## rhombohedral Mg13Se7S6 (R-3m)
DFT (r2SCAN) results
net magnetic moment: 0.00 μB per formula unit